DFT results

HSE06 hybrid DFT predicts that SnCu₄Sb (P4mm) has a lowest Γ-point phonon frequency excluding acoustic modes (imaginary reported as negative) of 73.95 cm⁻¹. SevenNet-l3i5+D3(BJ) (machine-learned potential) gives LiTiNO (Pmmn) a lowest Γ-point phonon frequency excluding acoustic modes (imaginary reported as negative) of 116.1 cm⁻¹. DFT (PBEsol) gives NaCuC2 (P4/mmm) (+1% uniaxial strain along [100]) a lowest Γ-point phonon frequency excluding acoustic modes (imaginary reported as negative) of 93.07 cm⁻¹. r2SCAN meta-GGA predicts that Al₇PAs₅Sb (R3m) has a lowest Γ-point phonon frequency excluding acoustic modes (imaginary reported as negative) of 39.54 cm⁻¹, a directionally averaged lattice thermal conductivity κL at 300 K of 41.81 W/mK, a lattice thermal conductivity perpendicular to the c axis at 300 K of 50.57 W/mK, a lattice contribution to the c-axis thermal conductivity at 300 K of 24.29 W/mK and a mean phonon thermal conductivity κph at 300 K, excluding phonon-isotope scattering of 42.08 W/mK. HSE06 hybrid DFT predicts that In₂ScLaO₆ (R3̄) (keeping the LaAlIn₂O₆ lattice) has a lowest Γ-point phonon frequency excluding acoustic modes (imaginary reported as negative) of 113.0 cm⁻¹. PET-OMAD-S (machine-learned potential) gives NbZrSb (I4/mmm) a lowest Γ-point phonon frequency excluding acoustic modes (imaginary reported as negative) of 81.78 cm⁻¹. r2SCAN meta-GGA predicts that Ag₄Au (I4/m) (pressure: 5 GPa) has a lowest Γ-point phonon frequency excluding acoustic modes (imaginary reported as negative) of 94.64 cm⁻¹. SevenNet-l3i5 (machine-learned potential) predicts that ordered Mg₀.₂Zn₀.₈S₀.₂Se₀.₈ (I4̄m2) (-1% strain applied along the [001] axis) has a lowest Γ-point phonon frequency excluding acoustic modes (imaginary reported as negative) of 44.25 cm⁻¹. BLYP predicts that InP (P42/mnm) has a lowest Γ-point phonon frequency excluding acoustic modes (imaginary reported as negative) of 28.10 cm⁻¹. r2SCAN+rVV10 predicts that CoSn2I6 (C2/m) has a lowest Γ-point phonon frequency excluding acoustic modes (imaginary reported as negative) of 18.05 cm⁻¹. PET-OMat-S (machine-learned potential) predicts that Al₅N₂P₂As (R3m) (-1% strain applied along the [11̄00] axis) has a lowest Γ-point phonon frequency excluding acoustic modes (imaginary reported as negative) of 49.54 cm⁻¹. DFT (PBEsol) predicts that ordered KSnP₀.₅Sb₀.₅ (P3m1) (keeping the Rb₂Sn₂PSb lattice) has a lowest Γ-point phonon frequency excluding acoustic modes (imaginary reported as negative) of 30.02 cm⁻¹. HSE06 hybrid DFT gives In₄AgCu (P4/mmm) a lowest Γ-point phonon frequency excluding acoustic modes (imaginary reported as negative) of 65.61 cm⁻¹. r2SCAN meta-GGA predicts that Cd2Sn2P3Sb (C2) (+3% biaxial strain in the (010) plane) has a lowest Γ-point phonon frequency excluding acoustic modes (imaginary reported as negative) of 52.48 cm⁻¹. DFT (PBEsol) predicts that Ga₂B₂P₃Sb (R3m) (keeping the Al₂B₂P₃Sb lattice) has a lowest Γ-point phonon frequency excluding acoustic modes (imaginary reported as negative) of 68.34 cm⁻¹. PET-OMAD-S (machine-learned potential) gives MoMgSe₄ (P2/c) a lowest Γ-point phonon frequency excluding acoustic modes (imaginary reported as negative) of 39.73 cm⁻¹. DFT (PBEsol) gives Al₃Co₄Ti (I4/mmm) a lowest Γ-point phonon frequency excluding acoustic modes (imaginary reported as negative) of 204.3 cm⁻¹. vdW-DF-cx predicts that LaCl₂I (R3̄m) has a lowest Γ-point phonon frequency excluding acoustic modes (imaginary reported as negative) of 39.89 cm⁻¹. DFT (PBEsol) predicts that InAgAuPd (Pmmm) has a lowest Γ-point phonon frequency excluding acoustic modes (imaginary reported as negative) of 88.23 cm⁻¹, an electron-phonon coupling constant λ of 0.335 and an electron mean free path λ (300 K) of 11.98 nm. r2SCAN meta-GGA gives PtMnO₄ (I4₁md) a lowest Γ-point phonon frequency excluding acoustic modes (imaginary reported as negative) of -91.38 cm⁻¹. r2SCAN+D3(BJ) gives Ti₂HfS₆ (P3̄1m) (keeping the HfNb₂S₆ lattice) a lowest Γ-point phonon frequency excluding acoustic modes (imaginary reported as negative) of 72.48 cm⁻¹. MACE-MPA-0 (machine-learned potential) gives Hf₂Y (R3̄m) a lowest Γ-point phonon frequency excluding acoustic modes (imaginary reported as negative) of 62.40 cm⁻¹. DFT (PBEsol) gives W₂ZrTa₃ (P4/mmm) (+2% strain applied along the [001] axis) a lowest Γ-point phonon frequency excluding acoustic modes (imaginary reported as negative) of 63.75 cm⁻¹. SevenNet-0 (machine-learned potential) gives NiRhPt (P3m1) a lowest Γ-point phonon frequency excluding acoustic modes (imaginary reported as negative) of 28.76 cm⁻¹. MACE-MPA-0 (machine-learned potential) gives CuLa₃Ge₃ (Imm2) a lowest Γ-point phonon frequency excluding acoustic modes (imaginary reported as negative) of 45.30 cm⁻¹. PET-MAD-S 1.6 (machine-learned potential) predicts that TiCu₂Ag₂S₄ (I4̄2m) has a lowest Γ-point phonon frequency excluding acoustic modes (imaginary reported as negative) of 47.27 cm⁻¹, a directionally averaged lattice thermal conductivity κL at 300 K of 0.696 W/mK, a lattice thermal conductivity perpendicular to the c axis at 300 K of 0.859 W/mK, a lattice contribution to the c-axis thermal conductivity at 300 K of 0.371 W/mK and a mean phonon thermal conductivity κph at 300 K, excluding phonon-isotope scattering of 0.699 W/mK. HSE06 hybrid DFT gives AgTaGe₂ (P4/nmm) a lowest Γ-point phonon frequency excluding acoustic modes (imaginary reported as negative) of 37.92 cm⁻¹. PET-MAD-S 1.6 (machine-learned potential) predicts that zinc-blende Si₀.₅Ge₀.₅ (F4̄3m) (applied [001]–[110] shear of +3.6%) has a lowest Γ-point phonon frequency excluding acoustic modes (imaginary reported as negative) of 406.4 cm⁻¹, a directionally averaged lattice thermal conductivity κL at 300 K of 124.6 W/mK and a mean phonon thermal conductivity κph at 300 K, excluding phonon-isotope scattering of 181.1 W/mK. r2SCAN meta-GGA gives AuInSb₂ (P4̄m2) (keeping the InGaSb₂ lattice) a lowest Γ-point phonon frequency excluding acoustic modes (imaginary reported as negative) of 20.06 cm⁻¹. HISS gives NiAu₅ (P4/mmm) a lowest Γ-point phonon frequency excluding acoustic modes (imaginary reported as negative) of 49.19 cm⁻¹. GFN1-xTB (tight binding) predicts that Ga4NP2As (Cm) has a lowest Γ-point phonon frequency excluding acoustic modes (imaginary reported as negative) of 61.58 cm⁻¹. r2SCAN meta-GGA gives PtNbGe (P2₁/m) a lowest Γ-point phonon frequency excluding acoustic modes (imaginary reported as negative) of 83.43 cm⁻¹.